Calculated properties

Calculations on Fe2BC3 (space group Fmm2, #42) with PBEsol+SOC (remark: another spin order may be lower) yield a magnetic moment per formula unit of 3.98 μB. With r²SCAN, we obtain for barium copper germanide (BaCuGe) (space group P63/mmc, #194) a magnetic moment of 0.00 μB per formula unit. Calculations on Na3BS3 (space group Cc, #9) with GGA-PBE yield a total magnetic moment of 0.00 μB per formula unit. With r²SCAN+rVV10, we obtain for bismuth sulfide (Bi8S3) (space group R-3m, #166) a net moment of 0.00 μB/formula unit.